First-principles data

crystal & space group & method & result \\
\hline
monoclinic TcBr$_{4}$ & P2/m & r²SCAN+rVV10 & unit cell volume (5 atoms) 138.7 Å³ \\
tetragonal PtCuGa$_{4}$ & P4/mmm & DFT-PBEsol & unit cell volume 99.30 Å³; number of formula units Z 1; volume per atom 16.55 Å³ \\
orthorhombic ScTaO$_{4}$ & Pmn2$_{1}$ & MACE-MPA-0 (machine-learned potential) & unit cell volume (12 atoms) 239.0 Å³; volume per atom 19.91 Å³ \\
monoclinic HfPdAg & C2/m & DFT-r2SCAN & unit cell volume 211.3 Å³; number of formula units Z 4 \\
trigonal Re$_{2}$AgB$_{3}$ & P$\bar{3}$m1 & r²SCAN+rVV10 & unit cell volume 393.1 Å³; number of atoms in the cell 36 \\
GdTbAg2S4 & Cmm2 & DFT-r2SCAN & unit cell volume (16 atoms) 356.2 Å³ \\
Ba4Ga4SnSe12 & P-421c & revPBE+D3 & unit cell volume 1186 Å³; number of formula units Z 2; volume per atom 28.24 Å³ \\
orthorhombic WMoO$_{6}$ & Pmma & DFT-PBE & unit cell volume 231.2 Å³; number of formula units Z 2; volume per atom 14.45 Å³ \\
rhombohedral Ti$_{3}$Pd$_{2}$Al$_{2}$ & R$\bar{3}$m & DFT-r2SCAN & unit cell volume (hexagonal axes, 21 atoms) 331.0 Å³ \\
monoclinic CsRbSnBr$_{3}$I$_{3}$ & C2 & DFT-PBEsol & unit cell volume 697.9 Å³; number of formula units Z 2 \\
tetragonal LaLuS$_{2}$ & P4/mmm & DFT-PBE & unit cell volume (4 atoms) 91.20 Å³; volume per atom 22.80 Å³ \\
orthorhombic Sr$_{2}$Mn$_{4}$Si$_{3}$Ge & Amm2 & DFT-PBEsol & unit cell volume 344.7 Å³; number of formula units Z 2 \\
tetragonal Tl$_{6}$SI$_{4}$ & P4/mnc & MS2 & unit cell volume 821.3 Å³; number of formula units Z 2; volume per atom 37.33 Å³ \\
BAsO3 & R3 & DFT-r2SCAN & unit cell volume (hexagonal axes, Z = 9) 1257 Å³ \\
tetragonal Ti$_{5}$Rh$_{4}$Pt & P4/mmm & DFT-r2SCAN & unit cell volume (Z = 1) 148.7 Å³; volume per atom 14.87 Å³ \\
rhombohedral CsLuS$_{2}$ & R$\bar{3}$m & DFT-PBEsol & unit cell volume (hexagonal axes, 12 atoms) 320.6 Å³ \\